First-principles data

DFT-r2SCAN predicts that FeCo7 (Im-3m) has a theoretical density of 8.82 g/cm3, a cohesive energy (E_coh) of 4.75 eV atom⁻¹ and a total DOS at the Fermi energy of 0.82 per eV per atom.
DFT-r2SCAN predicts that monoclinic Ca2Ge3O8 (C2/m) has a G of 64.0 GPa, an elastic modulus of 168 GPa, a ν of 0.31, a theoretical density of 4.68 g/cm3, an inverse volume compressibility of 146 GPa and an elastic anisotropy index Aᵁ of 1.1.
DFT-r2SCAN predicts that monoclinic Ca2MgS3 (Cc) has an electron effective mass of 0.35 m₀.
r2SCAN+rVV10 gives orthorhombic strontium bismuth tantalate (SrBi2Ta2O9) (Cmc2_1) a calculated band gap energy Eg of the free-standing monolayer of 2.88 eV and a calculated monolayer bandgap with SOC of 2.76 eV.
optB88-vdW gives a neutral Ca-on-Au antisite (next to 10 Au and 2 Ca) in CaAu7 (Fm-3m) (32-atom cell, Ca-rich) (remark: doubtful: it includes the strain energy of another functional's geometry) a defect formation energy of -1.49 eV.
r2SCAN+U+rVV10 gives monoclinic Br16Ge5Mn3 (Cm) a distance between the nearest germanium and bromine atoms of 2.63 Å and a distance between the nearest manganese and bromine atoms of 2.66 Å.
DFT-HSE06 gives monoclinic CrK2O12Te3 (C2/m) a calculated direct band gap of 2.51 eV and a calculated Eg^SOC of 2.32 eV.
rVV10 predicts that orthorhombic C4H10N2O4 (Pccn) (+2% biaxial strain in the (010) plane) has an electron effective mass of 3.22 m₀.